First-principles data

At the PET-OMat-S (machine-learned potential) level, Ni3Cu3Sn2 [Pm] shows a volume of the conventional unit cell of 108.5 Å³ and a number of atoms in the cell of 8.
At the GGA-PBEsol level, CoNi3GeSi3 [Pm] shows a volume of the conventional unit cell (Z = 1) of 96.23 Å³.
At the HSE06+D3 level, PbSnP2S6 [P21] shows a volume of the conventional unit cell (Z = 2) of 438.0 Å³ and a volume per atom of 21.90 Å³.
At the r²SCAN level, NaFe4Au3O12 [Cc] shows a volume of the conventional unit cell (80 atoms) of 842.4 Å³.